{"formula": "ZrBeSi", "sg": "P63/mmc", "xc": "r2SCAN meta-GGA", "density [g/cm³]": 4.89, "energy above competing phases [meV/atom]": -106, "cohesive energy [eV/atom]": 5.50, "states at Fermi level [per eV per atom]": 0.14, "measured": "density = 4.95 g/cm³ (filled NiAs type, X-ray diffraction)"}